Calculations on Sn3Mg4Ca [P4/mmm] with r2SCAN yield a DOS at the Fermi level (SOC included) of 0.17 per eV per atom.
Calculations on MnPu2H6 [Fm-3m] with r2SCAN yield a DOS at the Fermi level (SOC included) of 0.53 per eV per atom.
Calculations on FeCo7Ir2 [P-1] with r2SCAN yield a DOS at the Fermi level (SOC included) of 0.68 per eV per atom and a cohesive energy per atom with spin-orbit coupling (SOC) of 4.98 eV per atom.
Calculations on Sn3GaMg2 [P4/mmm] with r2SCAN yield a DOS at the Fermi level (SOC included) of 0.44 per eV per atom.
Calculations on AuAg2Pt3 [P-3m1] with r2SCAN yield a DOS at the Fermi level (SOC included) of 0.43 per eV per atom.
With r2SCAN, we obtain for GaAu5Mn [Cmcm] a DOS at the Fermi level (SOC included) of 0.31 per eV per atom.
Calculations on Au3MgBa3 [C2/m] with r2SCAN yield a DOS at the Fermi level (SOC included) of 0.68 per eV per atom.
Calculations on PbPdLi [P63/mmc] with r2SCAN yield a DOS at the Fermi level (SOC included) of 0.34 per eV per atom.
With r2SCAN, we obtain for AuCoV6 [Pm-3] a DOS at the Fermi level (SOC included) of 1.14 per eV per atom.
Calculations on Bi3In [C222] with r²SCAN+rVV10 yield a DOS at the Fermi level (SOC included) of 0.47 per eV per atom.
With r²SCAN+rVV10, we obtain for beta-gold monoselenide [C2/m] a DOS at the Fermi level (SOC included) of 0.05 per eV per atom.
Calculations on SnNi5Mn2 [Pbam] with r2SCAN yield a DOS at the Fermi level (SOC included) of 0.37 per eV per atom.
With r2SCAN, we obtain for HfZnIn2 [P4/mmm] a DOS at the Fermi level (SOC included) of 0.28 per eV per atom.
Calculations on Au6Y2La [Immm] with r2SCAN yield a DOS at the Fermi level (SOC included) of 0.49 per eV per atom.
With r2SCAN, we obtain for Rh7Sn3 [C2/m] a DOS at the Fermi level (SOC included) of 0.57 per eV per atom.
With r2SCAN, we obtain for Sr2RhPtSn4 [Amm2] a DOS at the Fermi level (SOC included) of 0.37 per eV per atom.
With r²SCAN+rVV10, we obtain for PtZr6Cl15 [Im-3m] a DOS at the Fermi level (SOC included) of 0.46 per eV per atom and a cohesive energy per atom with spin-orbit coupling (SOC) of 4.76 eV per atom.
With r2SCAN, we obtain for Au2Pd3Ta [Cmmm] a DOS at the Fermi level (SOC included) of 0.34 per eV per atom.
With r²SCAN+rVV10, we obtain for ZrInAuTe3 [Cmcm] a DOS at the Fermi level (SOC included) of 0.12 per eV per atom.
Calculations on ordered ScTe0.2Se0.8 [Immm] with r2SCAN yield a DOS at the Fermi level (SOC included) of 0.64 per eV per atom.
Calculations on scandium sesquitelluride (Sc2Te3) [C2/c] with r²SCAN+rVV10 yield a DOS at the Fermi level (SOC included) of 0.011 per eV per atom.
Calculations on IrNi2Ba2 [R-3m] with r²SCAN+rVV10 yield a DOS at the Fermi level (SOC included) of 0.57 per eV per atom.
With r2SCAN, we obtain for Sc5Te2 [Cmcm] a DOS at the Fermi level (SOC included) of 0.78 per eV per atom.
Calculations on PtNiYLa [Amm2] with r2SCAN yield a DOS at the Fermi level (SOC included) of 0.69 per eV per atom and a cohesive energy per atom with spin-orbit coupling (SOC) of 5.20 eV per atom.